DFT results

tetragonal ScPd<sub>5</sub>Te (space group P4/mmm) by r2SCAN -> electron occupation of the 5p subshell per tellurium atom 4.1, tellurium 5p band centre (filled states only, Fermi level at zero) -4.93 eV